| Crystal | Symmetry | Theory | Result |
|---|---|---|---|
| Ta3V8Au | P3m1 | r²SCAN | resistivity × MFP, worst axis 67.2 ×10⁻¹⁶ Ω m² |
| Sr2SiS8O28 | P2_1/c, monoclinic | r²SCAN | energy above the convex hull 0.0 meV per atom; cohesive energy 4.58 eV per atom; crystal density 2.71 g cm⁻³ |
| C12H17ClN2OS | P-1, triclinic | r2SCAN+rVV10 | enthalpy of formation -0.2 eV per atom |
| AuHf4Si4 | C2/m, monoclinic | r²SCAN | DOS at the Fermi level 0.36 per eV per atom |